At the r2SCAN+rVV10 shifted to the HSE06 gap level, Cs$_2$CuICl$_6$ [No. 139] shows an onset of direct absorption at 10 per μm of 0.87 eV and an efficiency of an ideal solar cell 0.5 μm thick by direct absorption of 22.5 %.
According to r2SCAN shifted to the HSE06 gap, Rb$_3$ScF$_6$ [No. 225] has an onset of direct absorption at 10 per μm of 9.41 eV, a direct absorption at 589 nm of 0.00 per μm and an efficiency of an ideal solar cell 0.5 μm thick by direct absorption of 0.0 %.
At the r2SCAN shifted to the HSE06 gap level, Fr$_2$NaYbF$_6$ [No. 225] shows an onset of direct absorption at 10 per μm of 9.98 eV, a direct absorption at 589 nm of 0.00 per μm and an efficiency of an ideal solar cell 0.5 μm thick by direct absorption of 0.0 %.
At the r2SCAN shifted to the HSE06 gap level, Tl2PaTaO6 [Fm-3m] shows an onset of direct absorption at 10 per μm of 4.03 eV, a direct absorption at 589 nm of 0.00 per μm and an efficiency of an ideal solar cell 0.5 μm thick by direct absorption of 1.2 %.
At the r2SCAN shifted to the HSE06 gap level, YMg$_2$Ti$_3$S$_8$ [No. 166] shows an onset of direct absorption at 10 per μm of 1.90 eV, a direct absorption at 589 nm of 43 per μm and an efficiency of an ideal solar cell 0.5 μm thick by direct absorption of 20.9 %.
At the r2SCAN shifted to the HSE06 gap level, Ba$_2$PtHfO$_6$ [No. 225] shows an onset of direct absorption at 10 per μm of 4.53 eV, a direct absorption at 589 nm of 0.00 per μm and an efficiency of an ideal solar cell 0.5 μm thick by direct absorption of 0.7 %.